{"formula": "orthorhombic Na₅Li₄Ta₃S₁₂", "sg": "Pmn2₁", "xc": "r2SCAN", "conventional cell volume (48 atoms) [Å³]": 1189}
{"formula": "tetragonal IrAl₈", "sg": "I4/mmm", "xc": "WC", "unit cell volume (18 atoms) [Å³]": 277.4}
{"formula": "1T-ZrS2", "sg": "P-3m1", "xc": "r2SCAN+rVV10", "unit-cell volume (Z = 1) [Å³]": 68.52}
{"formula": "tetragonal Cs₂MoBr₂Cl₄", "sg": "I4/mmm", "xc": "r2SCAN+U+rVV10", "unit cell volume (Z = 2) [Å³]": 561.1, "volume per atom [Å³]": 31.17}